Computed values

compound, space group, functional, result
Cs4H4O16S3Se, "P1, #1", SevenNet-0 (machine-learned potential), cell volume V 504.0 Å³; number of atoms in the cell 28
VSb3C8N8H20F24, P1, r2SCAN+rVV10, cell volume V 668.2 Å³; number of formula units Z 1
face-centered cubic Pd, -, PET-MAD-S 1.6 (machine-learned potential), cell volume V (4 atoms) 59.56 Å³; volume per atom 14.89 Å³
CsNbO6W, "Imma, #74", DFT (r2SCAN), cell volume V 562.3 Å³; number of formula units Z 4